According to r²SCAN, Al₅Zn₂Ti in C2/m has a volume of 16 Å³ per atom.
At the PBEsol level, CuMn₇O₈ in P4/mmm (remark: not the ground state) shows a volume of 10 Å³ per atom.
According to r²SCAN, Ag₄Cu in P4/nmm has a volume of 16 Å³ per atom.
According to r2SCAN+rVV10, ZrY₂Cs₂S₆ in C2/m has a volume of 30 Å³ per atom.
According to PBEsol, Rb₂GeBr₃Cl₂I in P1 (Cm configuration, 40% heteroatomic pairs) has a volume of 32 Å³ per atom.
At the GAM level, Sn8SSe3Te4 in R-3m shows a volume of 33 Å³ per atom.
At the r²SCAN level, BaSr3Zn4Sn19 in R3m shows a volume of 31 Å³ per atom.
At the WC level, Zn₃Li₄ in P6/mmm shows a volume of 15 Å³ per atom.
At the r2SCAN+D3(BJ) level, Mo₂W₂S₇Se in P3m1 (under biaxial strain of -1.5% in the (0001) plane) shows a volume of 18 Å³ per atom.
According to r²SCAN, MgRh4Si6 in I-42m has a volume of 16 Å³ per atom.
At the r²SCAN level, Hg₂Sn₄S₃Te₃ in Pm (under an applied pressure of 2 GPa) shows a volume of 29 Å³ per atom.
According to r²SCAN, Al₂Co₃Ti₃ in R32 has a volume of 13 Å³ per atom.
At the rVV10 level, Pt₂SnS₂Te₃Se in Cm shows a volume of 25 Å³ per atom.
At the WC level, Cd₂Mg₂CsAs₃ in P4mm shows a volume of 27 Å³ per atom.
At the rev-vdW-DF2 level, 1T-NbS₂ ([11̄00] axis strained uniaxially by -2.4%) shows a volume of 19 Å³ per atom.
At the r²SCAN level, Mo₆Ta in R3̄m (under biaxial strain of +2% in the (0001) plane) shows a volume of 16 Å³ per atom.